compound & space group & method & remark & extinction coefficient k at 589 nm \\
\hline
NbAs & Pnma & r²SCAN & doubtful: two programs disagree under PBEsol & 2.601 \\